[r2SCAN+rVV10 with HSE06 band edges] KS₂Tb (space group R3̄m, rhombohedral), Tb vacancy, growth conditions giving the lowest defect formation energy (remark: further charges may be stable): defect formation energy with E_F halfway between the VBM and CBM = 2.61 eV
[r2SCAN+rVV10 with HSE06 band edges] Ag₂BeSe₄Sn (space group I4̄2m, tetragonal), N on the Se site, growth conditions giving the lowest defect formation energy: defect formation energy with E_F halfway between the VBM and CBM = 2.80 eV
[r2SCAN with HSE06 band edges] LiO₅TeV (space group P2₁2₁2₁, orthorhombic), Li antisite on the Te site, growth conditions giving the lowest defect formation energy: defect formation energy with E_F halfway between the VBM and CBM = 3.27 eV
[r2SCAN with HSE06 band edges] Ba₂CaF₆ (space group Immm, orthorhombic), K on the Ba site, growth conditions giving the lowest defect formation energy (remark: further charges may be stable): defect formation energy with E_F halfway between the VBM and CBM = -1.83 eV
[r2SCAN with HSE06 band edges] calcium magnesium disilicate (space group C2/c, monoclinic), Mn on the Mg site, growth conditions giving the lowest defect formation energy (remark: further charges may be stable; Its formation energy is below zero at every Fermi level, so either the crystal takes up this defect in bulk, or a competing phase that would limit it isn't listed): defect formation energy with E_F halfway between the VBM and CBM = -0.34 eV
[r2SCAN+rVV10 with HSE06 band edges] Bi₃GaS₆ (space group Cmc2₁, orthorhombic), Mg on the Ga site, growth conditions giving the lowest defect formation energy: defect formation energy with E_F halfway between the VBM and CBM = 0.83 eV
[r2SCAN with HSE06 band edges] Bi₂O₉Sr₄ (space group P2₁/c, monoclinic), interstitial O, μ_i fixed by the host's decomposition phases (remark: further charges may be stable): defect formation energy with E_F halfway between the VBM and CBM = 1.71 eV
[r2SCAN+rVV10 with HSE06 band edges] CaSb₂Zn₂ (space group P3̄m1, trigonal), Zn antisite on the Ca site, growth conditions giving the lowest defect formation energy (remark: further charges may be stable): defect formation energy with E_F halfway between the VBM and CBM = 0.69 eV
[r2SCAN with HSE06 band edges] Si2ON2 (space group Cmc21), As on O's site, in the growth that favours it most: defect formation energy with E_F halfway between the VBM and CBM = 2.89 eV
[r2SCAN+rVV10 with HSE06 band edges] Mg3CdTe4 (space group P-4m2), Cd vacancy, in the growth that favours it most (remark: further charges may be stable): defect formation energy with E_F halfway between the VBM and CBM = 1.35 eV
[r2SCAN with HSE06 band edges] As₂Hf₂IrRh (space group Pm, monoclinic), P on the As site, 1b site (0.62, 0.5, 0.38), under growth conditions most favorable to the defect: defect formation energy with E_F halfway between the VBM and CBM = 0.65 eV
[r2SCAN with HSE06 band edges] AgAlCd₂S₄ (space group I4̄2m, tetragonal), S vacancy, growth conditions giving the lowest defect formation energy: defect formation energy with E_F halfway between the VBM and CBM = 2.17 eV
[r2SCAN with HSE06 band edges] zinc carbodiimide (space group I4̄2d, tetragonal), H interstitial defect, growth conditions giving the lowest defect formation energy: defect formation energy with E_F halfway between the VBM and CBM = 1.73 eV
[r2SCAN with HSE06 band edges] calcium metavanadate (space group C2/m, monoclinic), La on the Ca site, growth conditions giving the lowest defect formation energy: defect formation energy with E_F halfway between the VBM and CBM = -0.19 eV
[r2SCAN with HSE06 band edges] yttrium molybdate (space group Pba2, orthorhombic), interstitial O, growth conditions giving the lowest defect formation energy: defect formation energy with E_F halfway between the VBM and CBM = 2.48 eV
[r2SCAN with HSE06 band edges] Al2S3 (space group I41/amd), interstitial S, in the growth that favours it most (remark: further charges may be stable): defect formation energy with E_F halfway between the VBM and CBM = 2.41 eV
[r2SCAN with HSE06 band edges] BaO₆Te₂ (space group Cmcm, orthorhombic), H interstitial defect, growth conditions giving the lowest defect formation energy (remark: further charges may be stable): defect formation energy with E_F halfway between the VBM and CBM = 0.02 eV
[r2SCAN+rVV10 with HSE06 band edges] CuS₅Sb₂Sc (space group Cmc2₁, orthorhombic), S vacancy, Wyckoff site 4a, (x, y, z) = (0, 0.15, 0.43), atomic chemical potentials minimizing the defect formation energy (remark: further charges may be stable): defect formation energy with E_F halfway between the VBM and CBM = 1.69 eV
[r2SCAN with HSE06 band edges] Ag₂MgS₄Sn (space group P4̄2m, tetragonal), S vacancy, growth conditions giving the lowest defect formation energy: defect formation energy with E_F halfway between the VBM and CBM = 1.68 eV
[r2SCAN with HSE06 band edges] alpha-silver gallate, Ag vacancy, μ_i fixed by the host's decomposition phases: defect formation energy with E_F halfway between the VBM and CBM = 1.23 eV
[r2SCAN+rVV10 with HSE06 band edges] DyKS₂ (space group R3̄m, rhombohedral), interstitial S, growth conditions giving the lowest defect formation energy: defect formation energy with E_F halfway between the VBM and CBM = 1.65 eV
[r2SCAN+rVV10 with HSE06 band edges] InAlSb2 (space group P-4m2), Sb on Al's site, in the growth that favours it most: defect formation energy with E_F halfway between the VBM and CBM = 1.39 eV
[r2SCAN with HSE06 band edges] ordered Cd₀.₈Zn₀.₂S (space group R3m, rhombohedral), N on the S site, Wyckoff site 3a, (x, y, z) = (0, 0, 0.65), atomic chemical potentials minimizing the defect formation energy: defect formation energy with E_F halfway between the VBM and CBM = 2.92 eV
[r2SCAN+rVV10 with HSE06 band edges] Cu2HgGeTe2Se2 (space group C2), Mg on Cu's site, in the growth that favours it most (remark: further charges may be stable): defect formation energy with E_F halfway between the VBM and CBM = 0.65 eV